First-principles data

Formula, Space group, Method, Result
KLaSn2O6, P4/mmm, rVV10+U, unit cell volume (10 atoms) 139.7 Å³; volume per atom 13.97 Å³
ScInS2, R-3m, r2SCAN+rVV10, "unit-cell volume (hexagonal axes, 12 atoms) 267.5 Å³"
RbLi2AcSb2, C2/m, PBEsol, volume of the unit cell (Z = 2) 372.4 Å³
Ni3Sb4, C2/m, PET-OMat-S (machine-learned potential), unit cell volume 264.4 Å³; number of atoms in the cell 14